DFT results

r2SCAN+rVV10 shifted to the HSE06 gap gives CeNa<sub>2</sub>GeTe<sub>4</sub> [P2/m] a calculated absorption edge offset above E<sub>g</sub> of 0.12 eV, an optical absorption edge at 10 μm⁻¹ (direct transitions only) of 1.35 eV, a direct contribution to the absorption coefficient at 589 nm of 21 per μm and a photovoltaic efficiency limit of a 0.5 μm film from direct optical transitions of 24.3 %.